DFT results

- orthorhombic ZrScNaO4 (Pmc2_1): DFT-r2SCAN me* 2.00 m0
- triclinic Ca2MgCr2O8·2H2O (P-1): r2SCAN+U me* 8.30 m0
- orthorhombic SbNO (I2_12_12_1), -4.5% uniaxial strain along [001]: DFT (LDA) me* 0.41 m0
- tetragonal Mg2K2AsP (P4mm): r2SCAN+rVV10 me* 0.22 m0
- monoclinic Sn2MgCaO6 (C2/m), 2 + 2 superlattice: DFT-HSE06 me* 0.32 m0
- tetragonal PtY2SrO5 (P4/mbm): DFT-r2SCAN me* 2.50 m0
- Na2GaTiCl6 (P1): r2SCAN+U+rVV10 me* 6.20 m0
- orthorhombic PbCa3Se4 (Imma): DFT-PBEsol (remark: doubtful) me* 0.20 m0
- C8H5ClN4 (P-1): r2SCAN+D3(BJ) (remark: doubtful) me* 2.31 m0
- cubic PbWO4 (P2_13), on the lattice of WSnO4: DFT-PBEsol me* 2.96 m0
- C10H19Cl2N5O2 (P21): r2SCAN+rVV10 me* 15.00 m0
- monoclinic MnCoMgO4 (P2/m): r2SCAN+U me* 3.10 m0
- hexagonal dysprosium(III) hydroxide: DFT-r2SCAN me* 0.59 m0
- monoclinic (CH3NH3)2NaRuCl6 (C2/m): r2SCAN+rVV10 me* 8.10 m0
- trigonal GaCu2Ac3O9 (P-3m1): DFT-r2SCAN me* 0.55 m0
- monoclinic FeAgCsCl6 (C2): r2SCAN+U+rVV10 me* 19.00 m0